Computed values

1. C12H34N2Nd2O26P4 (P-1): r2SCAN+rVV10 mh* along [011] 22 m_0
2. BiGa(SeO3)3 (P2_12_12_1): r2SCAN hole effective mass along a 5.3 m_0, hole eff. mass (c direction) 7.7 m_0, effective hole mass parallel to b 7.9 m_0
3. MnAs2S4 (C2/m): r2SCAN+rVV10 effective hole mass parallel to b 1.1 m_0, hole effective mass along a 2.9 m_0, hole effective mass perpendicular to the ab plane 24 m_0
4. C13H12FNO4 (P-1): r2SCAN+rVV10 hole effective mass mh* at 17° from [100] 2.6 m_0, valence-band hole effective mass at an angle of 6° to c 5.5 m_0
5. RbTi2Cl7 (P21/m): r2SCAN+U+rVV10 effective hole mass parallel to b 44 m_0
6. Rb3ScCr2S6 (C2/m): r2SCAN hole effective mass mh* at 17° from [100] 2.0 m_0, effective hole mass parallel to b 3.5 m_0, m* of holes at 17° from the normal to (001) 6.8 m_0
7. monoclinic silver carbonate: r2SCAN hole mass 4° off [101] 0.81 m_0, effective hole mass parallel to b 0.84 m_0, hole effective mass mh* at 26° from [100] 36 m_0
8. K3Fe2Cl9 (P-3m1): r2SCAN+U+rVV10 hole effective mass in the ab plane 2.1 m_0, hole eff. mass (c direction) 4.0 m_0
9. C14H15FN2O2S (P-1): r2SCAN+rVV10 hole mass 8° off [110] 15 m_0, hole mass 8° off [1−10] 38 m_0
10. Ag2AuNpO6 (C2/m): r2SCAN hole mass 15° off [101] 1.6 m_0, effective hole mass parallel to b 1.9 m_0, valence-band hole effective mass at an angle of 20° to c 7.2 m_0
11. ZnV2O(PO4)2 (Pnma): r2SCAN+U effective hole mass parallel to b 2.4 m_0, hole eff. mass (c direction) 7.3 m_0, hole effective mass along a 8.5 m_0
12. Rb2(SH)I (P2_1/m): r2SCAN+rVV10 effective hole mass parallel to b 3.4 m_0, hole mass 7° off [101] 6.1 m_0, hole effective mass mh* at 23° from [100] 8.6 m_0